First-principles data

Compound  Space group  Functional  Remark  Result
Ba2MgAs2  Cmc21  r²SCAN and r²SCAN+rVV10  signs depend on the cell's orientation  ionic contribution to the Pockels coefficient r33 -2.49 pm/V; ionic contribution to the Pockels coefficient r23 1.55 pm/V; ionic contribution to the Pockels coefficient r42 1.45 pm/V; ionic contribution to the Pockels coefficient r13 0.75 pm/V; ionic contribution to the Pockels coefficient r51 0.44 pm/V
chalcopyrite ZnSiN2  -  DFT (r2SCAN)  signs depend on the cell's orientation  ionic contribution to the Pockels coefficient r41 0.22 pm/V